Calculated properties

Formula & Symmetry & Functional & Result \\
\hline
trigonal MgBr$_{2}$(0001)/orthorhombic Na$_{2}$PtO$_{2}$(001) stack & - & r2SCAN+rVV10 & interfacial work of separation 0.239 J/m2; shortest interfacial contact distance 3.00 angstrom; dipole potential step across the interface -0.0340 eV \\
Ba$_{3}$Cu$_{2}$Sn$_{7}$ & Cmmm & r²SCAN & width of the hyperbolic frequency range 0.00 eV; average interband ε₂ between 800 and 2500 nm 43 \\